Computed values

## MgGeP2 (I-42d)
strained cells' stresses (r2SCAN) results
longitudinal modulus, as AMSET was given it: 118 GPa

## thorium selenide Th2Se5 (Pbcn), temperature: 600, carriers: holes, doping: 19
strained cells' stresses (r2SCAN+rVV10) results
longitudinal modulus, as AMSET was given it: 150 GPa

## barium bismuth oxide Ba2Bi2O5 (P21/c)
strained cells' stresses (r2SCAN) results
longitudinal modulus, as AMSET was given it: 82 GPa

## 2H-SnS2
strained cells' stresses (r2SCAN+rVV10) results
longitudinal modulus, as AMSET was given it: 66 GPa

## Ba2AgInO4 (P4/mbm), temperature: 600, bands: hse06, carriers: holes, doping: 19
strained cells' stresses (r2SCAN) results
longitudinal modulus, as AMSET was given it: 116 GPa

## CuAgAsP3 (P21/c)
strained cells' stresses (r2SCAN+rVV10) results
longitudinal modulus, as AMSET was given it: 102 GPa

## silver zinc titanium selenide Ag2ZnTiSe4 (I-42m), temperature: 600, bands: hse06, carriers: holes, doping: 19
strained cells' stresses (r2SCAN) results
longitudinal modulus, as AMSET was given it: 72 GPa

## ordered LiIn0.5Al0.5Se2 (I-4)
strained cells' stresses (r2SCAN+rVV10) results
longitudinal modulus, as AMSET was given it: 62 GPa

## ordered Sn0.5Ge0.5S (P21/c), temperature: 600, bands: hse06, carriers: electrons, doping: 19
strained cells' stresses (r2SCAN+rVV10) results
longitudinal modulus, as AMSET was given it: 62 GPa

## ZrSnO4 (P2/c), temperature: 900, bands: hse06, carriers: holes, doping: 19
strained cells' stresses (r2SCAN) results
longitudinal modulus, as AMSET was given it: 289 GPa

## Li2MgGeO4 (Pc)
strained cells' stresses (r2SCAN) results
longitudinal modulus, as AMSET was given it: 147 GPa

## Cd2SeS (P3m1)
strained cells' stresses (r2SCAN) results
longitudinal modulus, as AMSET was given it: 76 GPa